- tetragonal CaFeCoP2 [I-4m2, No. 119], at the lattice parameters of BaFeCoP2: DFT (PBEsol) lowest zone-center optical phonon frequency (negative if imaginary) 68.58 1/cm
- MnInCrS4 [Imma], at 300 K: r2SCAN meta-GGA lattice component of thermal conductivity (κ_l) 8.7 W m-1 K-1, phonon thermal conductivity of the isotopically pure crystal 8.8 W m-1 K-1, lattice thermal conductivity at a crystallite size of 100 nm 3.9 W m-1 K-1, phonon thermal diffusivity 4.7 mm²/s, ρc_v 1.85 MJ/(m³ K), anharmonic phonon linewidth as a percentage of phonon frequency (weighted by heat capacity) 1.2
- hexagonal ErPtIn [P-62m, No. 189]: r2SCAN meta-GGA ratio of absorption cross-section to particle volume for a small sphere suspended in water at wavelengths of 400 to 700 nm 16 μm²/μm³, ratio of absorption cross-section to particle volume for a small sphere suspended in water at wavelengths of 700 to 1350 nm 7.5 μm²/μm³
- orthorhombic PbCuCmSe3 [Cmcm, No. 63]: r2SCAN+rVV10 cell volume per atom 24.5 Å3/atom
- orthorhombic Co2Pt6Ni [Fmmm, No. 69]: BEEF-vdW density of electronic states g(E) within roughly 0.2 eV on either side of the Fermi level 0.948 states/eV per atom, electron spin polarization in an energy window around E_F -53.89 %, maximum site-projected spin moment 2.015 Bohr magnetons
- tetragonal MgNbRu2 [P4/mmm, No. 123]: r2SCAN meta-GGA (remark: metallic, and in good metals electrons carry most of the heat) K/μ 2.02, longitudinal acoustic velocity 5.81 km/s, S-wave velocity V_S 3.18 km/s, average elastic wave velocity v_m 3.54 km/s, Debye temperature θ_D 424 K, minimum lattice thermal conductivity 1.1 W m-1 K-1
- HfRhPdCu [F-43m]: r2SCAN meta-GGA electron occupation of the 3d subshell per copper atom 9.7, barycentre of the filled part of the Cu 3d band referenced to the Fermi energy -2.74 eV
- orthorhombic CaSnO3 [Pnma, No. 62], interstitial hydrogen atom (H_i), under the most favorable growth conditions for the defect: r2SCAN with HSE06 band edges energy of defect formation with the Fermi level at the gap centre 0.11 eV
- orthorhombic Sr3GaO2 [Pmmn, No. 59]: r2SCAN meta-GGA cell volume per atom 21.5 Å3/atom
- tetragonal LaHfPt [P4/nmm, No. 129]: r2SCAN meta-GGA formation energy from the elements -0.93 eV/atom
- monoclinic YO2 [C2/m, No. 12], (010) facet, film 9.3 angstroms in thickness: DFT (PBEsol) E_surf 1.41 J m⁻²
- interface of CdS0.125Se0.5625Te0.3125 with MgSTe (50% Te) grown on ZnTe(001): HSE06+SOC conduction band offset of MgS0.5Te0.5 with respect to CdS0.125Se0.5625Te0.3125 1.409 eV, valence band offset of CdS0.125Se0.5625Te0.3125 with respect to MgS0.5Te0.5 0.458 eV, calculated band gap of CdS0.125Se0.5625Te0.3125 1.084 eV, calculated band gap of MgS0.5Te0.5 2.951 eV